compound; symmetry; theory; remark; result
orthorhombic Hg2GeSiO6; Pmn2_1; r²SCAN; -; "unit-cell volume 290.8 Å³; number of atoms in the cell 20; volume per atom 14.54 Å³"
orthorhombic palladium hafnium oxide Pd2HfO5; Imm2; r²SCAN; -; "unit-cell volume 409.0 Å³; number of atoms in the cell 32"
cubic Ca-Li compound CaLi; Pm-3m; r²SCAN; -; "unit-cell volume 64.22 Å³; number of formula units Z 1"
monoclinic ScTeSe; Cm; r2SCAN+SOC; -; "unit-cell volume 336.4 Å³; number of atoms in the cell 12"
tetragonal yttrium rhodium hydride Y2RhH2; I4/mmm; r²SCAN; -; "unit-cell volume 150.0 Å³; number of atoms in the cell 10"
tetragonal Y-Mn-Ga compound YMn2Ga2; I4/mmm; HSE06; not the ground state; "unit-cell volume (Z = 2) 197.8 Å³; volume per atom 19.78 Å³"
tetragonal W-Mo-Ni compound WMoNi2; P4/mmm; MS2; -; unit-cell volume (4 atoms) 51.50 Å³
triclinic barium bismuth tin fluoride BaBiSnF7; P-1; r²SCAN; -; "unit-cell volume 667.6 Å³; number of formula units Z 4"
hexagonal Ba-Rh-Zn compound BaRh3Zn2; P6/mmm; PET-OMat-S (machine-learned potential); -; "unit-cell volume 112.0 Å³; number of formula units Z 1"
monoclinic lutetium hafnium sulfide Lu4HfS8; C2/m; r2SCAN+D4; -; "unit-cell volume 1233 Å³; number of atoms in the cell 52"
cubic Ba4Ga6O12S; I-43m; PBEsol; -; "unit-cell volume (46 atoms) 910.2 Å³; volume per atom 19.79 Å³"
InGaAlN3; P3m1; PBE; -; unit-cell volume (6 atoms) 62.35 Å³
β-NiZn; Pm-3m; CHGNet 0.3.0 (machine-learned potential); -; "unit-cell volume 24.11 Å³; number of formula units Z 1; volume per atom 12.06 Å³"
hexagonal lithium zinc carbide LiZnC12; P6/mmm; PBE; -; unit-cell volume (14 atoms) 188.5 Å³
rhombohedral YTlSTe; R3m; PBEsol; -; unit-cell volume (hexagonal axes, Z = 3) 350.2 Å³
cubic palladium beryllium arsenide PdBeAs; F-43m; r²SCAN; -; "unit-cell volume 171.6 Å³; number of formula units Z 4"